Computed values

formula & space group & case & method & result & observed \\
\hline
Ga$_{2}$NbZr$_{2}$ & P4/mbm & - & r2SCAN & N_4d(E$_{F}$) of Zr in states/(eV·Zr atom) 0.80; N_4d(E$_{F}$) of Nb in states/(eV·Nb atom) 1.50; N_4s(E$_{F}$) of Ga in states/(eV·Ga atom) 0.005; N_4p(E$_{F}$) of Ga in states/(eV·Ga atom) 0.16 & - \\
PbSe(111) on a Ga$_{4}$GeO$_{8}$(20-1) substrate & - & - & r²SCAN+rVV10 with HSE06 band edges & valence band offset of PbSe with respect to Ga$_{4}$GeO$_{8}$ 4.62 eV; conduction band offset of PbSe with respect to Ga$_{4}$GeO$_{8}$ 0.683 eV & - \\
Rb$_{2}$Te & P6$_{3}$/mmc & - & diffusion Monte Carlo on cohesion (with LDA's fixed nodes) & atomisation energy per atom calculated with diffusion QMC 2.51 eV per atom & - \\
alpha-Zr & P63/mmc & - & r2SCAN & phonon-limited basal-plane resistivity at room temperature 44.45 μΩ-cm; e-ph resistivity at room temperature (I ∥ c) 37.43 μΩ-cm; electron-phonon coupling strength λ 0.529; electron MFP at room temperature 3.928 nm & resistivity = 41 μΩ cm (α, hcp, 298 K), resistivity = 41.7 μΩ cm (hexagonal), electron–phonon coupling constant = 0.41 (hcp, by McMillan's formula, Coulomb pseudopotential taken as 0.13) \\
NbAl$_{2}$Sr$_{3}$O$_{9}$ & P-3m1 & - & HSE06 & magnitude of the largest O magnetic moment within atomic spheres 0.26 Bohr magnetons & - \\
Sc3CrGa3Ge2 & P-62m & - & r2SCAN & electric field gradient (EFG) V$_{zz}$ at scandium nuclei -1.04 ×10²¹ V/m²; electric field gradient asymmetry η at the scandium nucleus 0.39; magnitude of the Sc quadrupole coupling constant 5.54 MHz; highest NQR transition frequency for Sc 1.17 MHz; electric field gradient (EFG) V$_{zz}$ at chromium nuclei -2.08 ×10²¹ V/m²; electric field gradient asymmetry η at the chromium nucleus 0.05 & - \\
Ni5O8 & C2/m & at 600 K & r²SCAN+U & κ$_{L}$,a 9.0 W/mK; lattice thermal conductivity along the b axis 20 W/mK; phonon thermal conductivity parallel to c 19 W/mK & - \\
ordered W$_{0.5}$Mo$_{0.5}$B & I4$_{1}$md & - & r2SCAN & bulk modulus 344 GPa & - \\
HgLiCsTe$_{2}$ & I-4m2 & point defect Mg$_\text{Li}$, in the growth limit that most favours this defect & r²SCAN+rVV10 with HSE06 band edges & formation energy at the VBM for charge state +1 -0.73 eV; formation energy at the VBM for charge state 0 0.76 eV; formation energy at the VBM for charge state -1 2.75 eV & - \\
Hg$_{2}$La$_{3}$ & I4/mmm & - & r2SCAN & magnetization 0.12 T; DOS spin polarization at E$_{F}$ 9 % & - \\
(110) ordered Sn$_{0.25}$Ge$_{0.75}$ surface & I-42d & film thickness: 10.4 Å, termination: H & HSE06 & surface EA 3.48 eV & - \\
SnMgLa$_{2}$O$_{6}$ & R-3 & holes & r²SCAN+SOC & peak τ-scaled power factor σS²/τ at room temperature 40 ×10¹⁰ W/(m K² s); peak τ-scaled power factor σS²/τ at 600 K 53 ×10¹⁰ W/(m K² s); peak τ-scaled power factor σS²/τ at 900 K 60 ×10¹⁰ W/(m K² s) & - \\